First-principles data

* B7NP6 [#119]: mTASK calculated band gap 1.1 eV
* B6CaHfO18Sr6 [#148], O vacancy, at (0.01, 0.26, 0.19), Wyckoff 18f, defect E_form minimized over allowed chemical potentials: r2SCAN with HSE06 band edges energy of defect formation with the Fermi level at the gap centre 0.93 eV
* B4F2O11Pr4 [#15]: DFT-r2SCAN electron density-of-states effective mass 7.5 mₑ, effective DOS Nc (T = 300 K) 5.1e+20 cm⁻³, E_CB2 − E_CB1 0.00 eV, hole mass 5.3 mₑ, hole DOS mass mdh 7.2 mₑ, effective density of states in the valence band at 300 K 4.8e+20 cm⁻³
* CFeLa [#12]: DFT-r2SCAN mean Bader effective charge QB of La 1.28 e, mean Bader effective charge QB of Fe 0.22 e, mean Bader effective charge QB of C -1.51 e
* Ga2LaNi2 [#70]: DFT-r2SCAN resistivity–mean free path product along the worst axis 19.9 ×10⁻¹⁶ Ω m²
* Ti3Pd4In2 [P-3m1]: PBEsol+DMFT maximum PM-phase persistent d-shell moment 0.378 μB, largest instantaneous d-electron local moment 1.694 μB, quasiparticle mass enhancement 1/Z 1.288
* Ga2La3Ni2 [#57]: DFT-r2SCAN mean Bader effective charge QB of La 1.15 e, mean Bader effective charge QB of Ni -0.82 e, mean Bader effective charge QB of Ga -0.90 e
* BaF11NaZr2 [#88]: DFT-r2SCAN energy separation between the two highest valence bands 0.00 eV